- Cd5S2Se3 (space group I-4m2): PET-OMat-S (machine-learned potential) unit-cell volume (20 atoms) 566.9 Å³, volume per atom 28.35 Å³
- SnZr$_2$GeO$_8$ (space group Immm): SevenNet-l3i5 (machine-learned potential) unit-cell volume 294.3 Å³, number of formula units Z 2
- hcp Li (space group P63/mmc): PET-MAD-S 1.6 (machine-learned potential) unit-cell volume (2 atoms) 42.27 Å³
- Rh$_2$PrP (space group Cmcm): r²SCAN unit-cell volume (Z = 4) 287.5 Å³
- Pb3Ge2Sn (space group P3m1): PET-MAD-S 1.6 (machine-learned potential) unit-cell volume (Z = 1) 204.4 Å³
- H$_3$OBr (space group R3m): SCAN+rVV10 (remark: doubtful: it relaxed to a cell whose proportions differ from the given one's by over 8%) unit-cell volume (hexagonal axes) 185.1 Å³, number of formula units Z 3
- cubic BiAlO$_3$: AM05 unit-cell volume 52.95 Å³, number of formula units Z 1
- Bi$_2$NbTa (space group C2): GGA-PBE unit-cell volume 558.3 Å³, number of formula units Z 6, volume per atom 23.26 Å³
- MgBaO$_2$ (space group P3$_1$21): HSE unit-cell volume (Z = 3) 202.8 Å³
- Ba3Ga3TaSi2O14 (space group P321): r²SCAN unit-cell volume 328.0 Å³, number of atoms in the cell 23
- ScCaS$_2$ (space group P6$_3$/mmc): mBEEF unit-cell volume 164.7 Å³, number of atoms in the cell 8
- Pb$_2$GeO$_4$ (space group I4/mmm): LDA unit-cell volume (Z = 2) 182.6 Å³